{"formula": "monoclinic Sn3Ag5", "sg": "C2/m", "xc": "r²SCAN", "mean distance from the Sn site to its 12 nearest neighbours [Å]": 3.136}